First-principles data

[r2SCAN+U+rVV10] CsZnFe2Cl8 [C2/m, no. 12]: E_above_hull = 101 meV/atom, N(EF) = 0.64 per eV per atom, unrenormalized Sommerfeld coefficient γ0 = 18.0 mJ/(mol K²), ρ_calc = 3.00 g/cc